According to DFT-r2SCAN, AlB₃N₄ [P4̄m2, #115] (under 12 GPa) has a ΔV/V of -3.370 %.
According to DFT-HSE06, Tl₃AsSe₃ [R3m, #160] (under 1 GPa) has a ΔV/V of -5.632 %.
At the DFT-HSE06 level, hexagonal Al₄SiC₄ (under 1.5 GPa) shows a ΔV/V of -0.808 %.
According to HSE06+D3, CdAt2 [R-3m] (at 2 GPa) has a ΔV/V of -9.815 %.